Calculated properties

| Compound | Space group | Case | Method | Remark | Result | experimental value |
|---|---|---|---|---|---|---|
| rhombohedral AgNi3PdSn | No. 160 | - | PBEsol+DMFT | - | Sommerfeld parameter γ 32.940 mJ/(mol K²) | - |
| orthorhombic RuIr4Si5 | No. 65 | - | PBEsol+DMFT | - | Sommerfeld parameter γ 7.73 mJ/(mol K²) | - |
| orthorhombic YPt6Cu6 | No. 71 | - | DFT (r2SCAN) | - | E_above_hull 48 meV atom⁻¹; cohesive energy 5.13 eV/atom; electronic density of states at the Fermi level N(EF) 0.32 per eV per atom; band-structure Sommerfeld coefficient γ_band 9.8 mJ/(mol K²); volumetric mass density 14.57 g/cc; formation energy with SOC -0.373 eV/atom | - |
| trigonal CaAl2Si2 | No. 164 | - | DFT (r2SCAN) | - | phonon entropy Sph(50 K) 5.5 J/(mol K); phonon entropy Sph(100 K) 28.5 J/(mol K); phonon entropy Sph(200 K) 80.5 J/(mol K); phonon entropy Sph(298 K) 121.5 J/(mol K); phonon entropy Sph(600 K) 203.0 J/(mol K); phonon entropy Sph(1000 K) 265.0 J/(mol K) | - |
| WMoIrAg | - | (001)-oriented film, around 10 Å in thickness, indices relative to the ordered structure's axes | PBEsol+DMFT | - | Sommerfeld parameter γ 12.880 mJ/(mol K²) | - |
| trigonal BaSrZn2In2 | No. 164 | - | DFT (r2SCAN) | - | E_above_hull 34 meV atom⁻¹; cohesive energy 2.36 eV/atom; electronic density of states at the Fermi level N(EF) 0.37 per eV per atom; band-structure Sommerfeld coefficient γ_band 5.22 mJ/(mol K²); volumetric mass density 5.58 g/cc | - |
| tetragonal Y3Ni4B4N3 | No. 139 | - | DFT (r2SCAN) | - | E_above_hull 27 meV atom⁻¹; cohesive energy 6.07 eV/atom; electronic density of states at the Fermi level N(EF) 0.38 per eV per atom; band-structure Sommerfeld coefficient γ_band 12.6 mJ/(mol K²); volumetric mass density 6.35 g/cc | - |
| hexagonal ScCo2Ga3 | No. 191 | - | DFT (r2SCAN) | - | E_above_hull 106 meV atom⁻¹; cohesive energy 3.98 eV/atom; electronic density of states at the Fermi level N(EF) 0.65 per eV per atom; band-structure Sommerfeld coefficient γ_band 9.18 mJ/(mol K²); volumetric mass density 7.06 g/cc | - |
| monoclinic Sc2MnFeSi2C | No. 8 | - | DFT (r2SCAN) | - | E_above_hull 5 meV atom⁻¹; cohesive energy 5.30 eV/atom; electronic density of states at the Fermi level N(EF) 0.39 per eV per atom; band-structure Sommerfeld coefficient γ_band 6.37 mJ/(mol K²); volumetric mass density 4.52 g/cc | - |
| tetragonal Ta3W4Cr | No. 123 | - | PBEsol+DMFT | - | Sommerfeld parameter γ 8.928 mJ/(mol K²) | - |
| cubic MgPdAgZn | No. 216 | - | DFT (r2SCAN) | - | E_above_hull 32 meV atom⁻¹; cohesive energy 2.93 eV/atom; electronic density of states at the Fermi level N(EF) 0.30 per eV per atom; band-structure Sommerfeld coefficient γ_band 2.88 mJ/(mol K²); volumetric mass density 8.11 g/cc | - |
| orthorhombic Ho3NiGe2 | No. 62 | - | DFT (r2SCAN) | - | E_above_hull 0.0 meV atom⁻¹; electronic density of states at the Fermi level N(EF) 0.44 per eV per atom; band-structure Sommerfeld coefficient γ_band 6.18 mJ/(mol K²); volumetric mass density 8.91 g/cc; net non-4f magnetic moment 0.81 μB per formula unit | - |
| witherite (BaCO3) | - | - | DFT (r2SCAN) | - | isochoric heat capacity CV at T = 50 K 23.5 J/(mol K); isochoric heat capacity CV at T = 100 K 50.5 J/(mol K); isochoric heat capacity CV at T = 200 K 71.0 J/(mol K); isochoric heat capacity CV at T = 298 K 82.5 J/(mol K); isochoric heat capacity CV at T = 600 K 104.5 J/(mol K); isochoric heat capacity CV at T = 1000 K 115.5 J/(mol K) | heat capacity 85.35 J/(mol K) (298 K) |
| non-crystalline IGO (Ga:In = 95:5) | - | - | r2SCAN+rVV10 | a learned potential made the glass | phonon entropy at 300 K 2.29 k_B per atom; zero-point energy (ZPE) 71.0 meV atom⁻¹ | - |
| rhombohedral ZnAuO2 | No. 166 | - | DFT (r2SCAN) | - | E_above_hull 95 meV atom⁻¹; cohesive energy 3.45 eV/atom; electronic density of states at the Fermi level N(EF) 0.65 per eV per atom; band-structure Sommerfeld coefficient γ_band 6.16 mJ/(mol K²); volumetric mass density 10.07 g/cc; formation energy with SOC -0.820 eV/atom | - |
| tetragonal Ca2MgRh4Ga3 | No. 115 | - | DFT (r2SCAN) | - | E_above_hull 60 meV atom⁻¹; cohesive energy 4.31 eV/atom; electronic density of states at the Fermi level N(EF) 0.30 per eV per atom; band-structure Sommerfeld coefficient γ_band 7.1 mJ/(mol K²); volumetric mass density 6.57 g/cc | - |
| orthorhombic SrCaGa | No. 62 | - | DFT (r2SCAN) | - | E_above_hull 63 meV atom⁻¹; cohesive energy 2.55 eV/atom; electronic density of states at the Fermi level N(EF) 0.63 per eV per atom; band-structure Sommerfeld coefficient γ_band 4.44 mJ/(mol K²); volumetric mass density 3.24 g/cc | - |
| tetragonal Ca2Ag3InGa4 | No. 115 | - | DFT (r2SCAN) | - | E_above_hull 67 meV atom⁻¹; cohesive energy 2.97 eV/atom; electronic density of states at the Fermi level N(EF) 0.40 per eV per atom; band-structure Sommerfeld coefficient γ_band 9.5 mJ/(mol K²); volumetric mass density 6.28 g/cc | - |
| monoclinic MgV2O6 | No. 15 | - | r2SCAN+U, harmonic | - | high-to-low edge ratio of the lowest vibrational band gap in r2SCAN with a Hubbard U correction (1 if no gap exists) 1.12; zero-point energy (r2SCAN+U) 77.2 meV atom⁻¹; r2SCAN+U vibrational entropy S_vib at 298 K 168.3 J/(mol K) | MgV2O6 (C2/m): standard entropy 161 J/(mol K) (298 K) |
| triclinic NbPtS2Te2 | No. 1 | - | PBEsol+DMFT | - | Sommerfeld parameter γ 12.588 mJ/(mol K²) | - |
| rhombohedral BaRh2In | No. 166 | - | PBEsol+DMFT | - | Sommerfeld parameter γ 10.620 mJ/(mol K²) | - |
| hexagonal HfRu6P4 | No. 187 | - | DFT (r2SCAN) | - | E_above_hull 8 meV atom⁻¹; cohesive energy 6.00 eV/atom; electronic density of states at the Fermi level N(EF) 0.37 per eV per atom; band-structure Sommerfeld coefficient γ_band 9.5 mJ/(mol K²); volumetric mass density 10.08 g/cc; formation energy with SOC -0.748 eV/atom | - |
| orthorhombic Ag2GeO3 | No. 36 | - | DFT (r2SCAN) | - | isochoric heat capacity CV at T = 50 K 43.8 J/(mol K); isochoric heat capacity CV at T = 100 K 73.2 J/(mol K); isochoric heat capacity CV at T = 200 K 105.0 J/(mol K); isochoric heat capacity CV at T = 298 K 121.8 J/(mol K); isochoric heat capacity CV at T = 600 K 140.4 J/(mol K); isochoric heat capacity CV at T = 1000 K 145.8 J/(mol K) | - |
| YbIn2Se4 | Cccm | - | r2SCAN+rVV10 | - | isochoric heat capacity CV at T = 50 K 83.3 J/(mol K); isochoric heat capacity CV at T = 100 K 134.4 J/(mol K); isochoric heat capacity CV at T = 200 K 161.7 J/(mol K); isochoric heat capacity CV at T = 298 K 168.7 J/(mol K); isochoric heat capacity CV at T = 600 K 172.9 J/(mol K); isochoric heat capacity CV at T = 1000 K 174.3 J/(mol K) | - |
| CaHfO3 | R-3 | - | r2SCAN, harmonic | - | r2SCAN ratio of the top to the bottom of the first phonon gap (1 if gapless) 1.02; phonon zero-point energy computed with the r2SCAN functional 62.6 meV atom⁻¹; vib. entropy (298 K, r2SCAN) 100.0 J/(mol K) | CaHfO3 (Pnma): standard entropy 100.5 J/(mol K) (298 K) |
| tetragonal Ni12In2AlGa | No. 139 | ε_biax = -0.8% in the (001) plane | PBEsol+DMFT | - | Sommerfeld parameter γ 92.05 mJ/(mol K²) | - |
| hexagonal Ag3Ga3Sn | No. 194 | - | DFT (r2SCAN) | - | E_above_hull 120 meV atom⁻¹; cohesive energy 2.80 eV/atom; electronic density of states at the Fermi level N(EF) 0.42 per eV per atom; band-structure Sommerfeld coefficient γ_band 6.93 mJ/(mol K²); volumetric mass density 7.85 g/cc; formation energy with SOC 0.113 eV/atom | - |
| rhombohedral ordered HgTe0.8S0.2 | No. 160 | - | r2SCAN+rVV10 | - | E_above_hull 34 meV atom⁻¹; cohesive energy 1.82 eV/atom; electronic density of states at the Fermi level N(EF) 0.02 per eV per atom; band-structure Sommerfeld coefficient γ_band 0.12 mJ/(mol K²); volumetric mass density 7.82 g/cc; formation energy with SOC -0.160 eV/atom | - |
| Hf3Nb2Sn3 | P63/mcm | - | DFT (r2SCAN) | - | E_above_hull 0.0 meV atom⁻¹; cohesive energy 5.60 eV/atom; electronic density of states at the Fermi level N(EF) 0.66 per eV per atom; band-structure Sommerfeld coefficient γ_band 12.40 mJ/(mol K²); volumetric mass density 10.74 g/cc; formation energy with SOC -0.389 eV/atom | - |
| monoclinic ZnSeO3·H2O | No. 14 | - | r2SCAN+rVV10 | - | phonon entropy Sph(50 K) 12.0 J/(mol K); phonon entropy Sph(100 K) 40.0 J/(mol K); phonon entropy Sph(200 K) 96.8 J/(mol K); phonon entropy Sph(298 K) 144.0 J/(mol K); phonon entropy Sph(600 K) 246.4 J/(mol K); phonon entropy Sph(1000 K) 333.6 J/(mol K) | standard entropy 39 cal/(mol K) for ZnSeO3(H2O)1 (298 K) |
| TiN | P63/mmc | - | DFT (PBEsol) | - | absolute entropy at 298.15 K 29.28 J/(mol K) | TiN (Fm-3m): standard entropy 30.263 J/(mol K) (298 K) |
| tetragonal NbSe4 | No. 124 | - | DFT (PBEsol) | - | minimum optical phonon frequency ω_min at the Γ point (imaginary modes negative) 93.33 1/cm; isotropically averaged linear thermal expansion coefficient (TEC) at 300 K 11.95 10⁻⁶/K; Gruneisen gamma at 300 K 1.113; heat capacity Cp at 300 K 120.45 J/(mol K); absolute entropy at 298.15 K 174.60 J/(mol K) | - |